Calculated properties

| Crystal | Symmetry | Functional | Remark | Ratio of the lattice thermal conductivity in r2SCAN at 300 K in the best direction to that in the worst | Lattice thermal conductivity in r2SCAN at 300 K in the worst direction [W/(m K)] | Mean lattice thermal conductivity at 300 K by the Boltzmann equation in r2SCAN [W/(m K)] |
|---|---|---|---|---|---|---|
| Na$_{3}$NiO$_{3}$ | P-1, No. 2 | Boltzmann equation in r2SCAN | without scattering by spins | 1.25 | 2.35 | 2.65 |